Simulation summary

CrVO4 (chromium orthovanadate) (space group C2/m) | r²SCAN+U shifted to the HSE06 gap | calculated absorption onset relative to the band gap: 0.27 eV | direct absorption onset at α = 10 μm⁻¹: 2.93 eV | α_direct at λ = 589 nm: 0.00 per μm | ideal solar cell efficiency for a 0.5 μm thick absorber with direct absorption only: 8.7 %
La2MgO2Se2 (space group P-4m2) | DFT-r2SCAN | root-mean-square displacement of La along one axis at 0 K: 0.033 angstrom | root-mean-square displacement of Mg along one axis at 0 K: 0.059 angstrom | root-mean-square displacement of O along one axis at 0 K: 0.056 angstrom | root-mean-square displacement of Se along one axis at 0 K: 0.045 angstrom
Ca2CuO3 (dicalcium cuprate) (space group Immm) | vdW-DF2 (remark: doubtful: it includes the strain energy of another functional's geometry) | formation enthalpy: -2.5 eV atom⁻¹
CaFe2O4-type strontium scandate, Sr-on-Sc antisite defect, Wyck. 4c, x/a = 0.07, y/b = 0.25, z/c = 0.39 | DD-RSH-CAM (remark: further charges may be stable) | (−1/0) charge transition level above the VBM: 1.68 eV | (−1/0) charge transition level below the CBM: 4.85 eV
Fm-3m Al(110) on I-42d AgAlS2(101) | r²SCAN+rVV10 with HSE06 band edges (remark: this method failed a lab check: a barrier's change between two metals on one substrate) | n-type SBH: 1.43 eV | p-type SBH: 1.76 eV
Ga2MgN4Si (space group I-42m) | DFT-HSE06 | atomic volume: 11 A^3/atom
C2NaO6Yb (space group Pmc21) | DFT-r2SCAN | closest C–O contact distance: 1.27 angstrom | closest Na–O contact distance: 2.23 angstrom | closest Yb–O contact distance: 2.30 angstrom
AgCuSn (space group F-43m) | DFT-r2SCAN | N_3d(E_F) of Cu in states/(eV·Cu atom): 0.095 | N_4d(E_F) of Ag in states/(eV·Ag atom): 0.073 | N_5s(E_F) of Sn in states/(eV·Sn atom): 0.062 | N_5p(E_F) of Sn in states/(eV·Sn atom): 0.61
C52H46O4 (space group P-1), at a pressure of 4 GPa | M06-2X | calculated E_g^dir: 4.865 eV
Ga4GeLa2Pd3 (space group P-4m2) | DFT-r2SCAN | average Bader volume of La: 22.2 Å^3 | average Bader volume of Pd: 22.1 Å^3 | average Bader volume of Ga: 16.5 Å^3 | average Bader volume of Ge: 21.1 Å^3
GaO3Sc (space group P63/mmc) | DFT-HSE06 | calculated E_g^dir: 3.778 eV
CsSbSe2Te2 (space group P-1), temperature: 300 | r²SCAN+rVV10 | phonon thermal conductivity along the c axis at 300 K from r2SCAN Boltzmann transport calculations: 0.47 W/mK
SnNb2O6(100) [C2/c] deposited on HfO2(011) [Pbca] | r²SCAN+rVV10 with HSE06 band edges | valence band lineup (SnNb2O6 measured from HfO2): 2.11 eV | conduction band lineup (SnNb2O6 measured from HfO2): -1.41 eV
Ti on BeTe(001) | r²SCAN with HSE06 band edges (remark: this method failed a lab check: a barrier's change between two contacts on one III–V crystal; this method failed a lab check: a barrier's change between two nitrides or other such compounds on Si or Ge) | n-type SBH: 1.61 eV | p-type SBH: 0.797 eV
MoPt3W (space group C2/m) | DFT-r2SCAN | reflectivity (450 nm): 60 % | reflectivity (550 nm): 62 % | reflectivity (633 nm): 64 % | reflectivity (650 nm): 64 %
AsCaGaO (space group P63mc) | DFT-r2SCAN | formation enthalpy: -1.8 eV atom⁻¹
Hf2Co2Al (space group Immm) | DFT-r2SCAN | G: 59.9 GPa | Young's modulus: 160 GPa | Poisson coefficient: 0.33 | ρ: 10.8 g/cm³ | bulk modulus: 158 GPa | universal elastic anisotropy (A_U): 0.99
PtV5 (space group C2/m), (1 0 1) slab | DFT-r2SCAN | surface energy γ: 2.8 J m⁻²
1T-manganese diselenide (space group P-3m1) | r²SCAN+rVV10 | (ρλ)_max (worst transport axis): 32.9 ×10⁻¹⁶ Ω m² | spin polarization P of the electric current: 81 %
AlInN2 (space group Pmc21) | Boltzmann equation in r²SCAN | ratio of maximum to minimum directional lattice thermal conductivity at 300 K from the Boltzmann transport equation with the r2SCAN functional: 1.56 | κ_lat along the lowest-conductivity axis (T = 300 K, BTE, r²SCAN): 62.57 W/mK | average frequency-normalised phonon broadening at 300 K at the r2SCAN level: 0.4 % | r2SCAN BTE lattice thermal conductivity at 300 K, averaged over x, y and z: 75.29 W/mK
Ga11Hf3ZnZr (space group P4mm) | DFT-r2SCAN | ε″ (interband, 3 eV): 25 | ε″ (interband, 5 eV): 12
Ga5Ru6Sc (space group Cmmm) | DFT-r2SCAN | bare plasma frequency ω_pl: 4.78 eV | Fermi velocity v_F (rms): 3.94 ×10⁵ m/s | product of resistivity and mean free path: 9.61 ×10⁻¹⁶ Ω m² | minimum plasma frequency: 4.41 eV | ħω_p (max): 4.97 eV | product of resistivity and electron mean free path along the most favourable axis: 8.79 ×10⁻¹⁶ Ω m²
NSiTi2 (space group P63/mmc), (10-10) slab | PET-MAD, on structures that it relaxed and DFT didn't (remark: on (10−10), next to Si and Ti) | dissociative adsorption barrier of gas-phase H2 (MLIP, on MLIP-relaxed structures): 0.32 eV | energy barrier for H2(ads) dissociation from a machine learning force field (MLFF), with structures optimised by the same model: 0.62 eV | E_TS for H2 dissociation (relaxed and evaluated with an ML potential): 0.32 eV | H2 dissociation final-state energy E_FS (adjacent fragments, ML potential energies and geometries): 0.20 eV
CaN2 (space group I4/mmm) | DFT-r2SCAN | C_abs/V of a small sphere in water (400–700 nm): 42 μm²/μm³ | C_abs/V of a small sphere in water (700–1350 nm): 4.7 μm²/μm³
S6Sc3Sn (space group R-3), temp. 600 K | DFT-r2SCAN | a-axis phonon thermal conductivity κ_ph: 1.9 W/mK | lattice thermal conductivity along the b axis: 1.9 W/mK | κ_L,c: 2.0 W/mK
rock-salt PbTe (space group Fm-3m) | DFT-r2SCAN | ρ: 7.965 g/cm³ | average nearest-neighbour interatomic distance: 3.268 angstrom | unit-cell parameter a: 6.536 angstrom | smallest separation between any lead atom and another atom: 3.268 angstrom; vs experimental value: density = 8.16 g/cm³ (300 K), a = 6.44 Å (NaCl type (B1))
Li2B4O7 (dilithium tetraborate) (space group I41cd) | DFT-r2SCAN | static k value: 6; vs experimental value: static permittivity = 9.5 (single crystal, for (110)-<001> SAW cut)
CaNiSi3 (space group I4mm) | SevenNet-0 (machine-learned potential) | modulus of rigidity (Hill average): 23.18 GPa | Young's modulus (Voigt–Reuss–Hill average): 64.18 GPa | elastic constant C11: 123.0 GPa | elastic constant C12: 66.92 GPa | elastic constant C13: 80.36 GPa | elastic constant C33: 138.2 GPa
Rb5ZnO2Te (space group P4/mmm) | r²SCAN+rVV10 | net spin moment: 0.1 μ_B/atom
CaCu2Ru (space group R3m) | SOGGA | atomic volume: 18 A^3/atom
GaGe2Ir3Sc3 (space group P-62m) | DFT-r2SCAN | G: 90 GPa | Young's modulus: 230 GPa
GeHf2Sb2Si (space group P-4m2), at the lattice parameters of GeNb2SiSb2 | DFT-PBEsol | ρλ along the c-axis: 46.61 10⁻¹⁶ Ω m²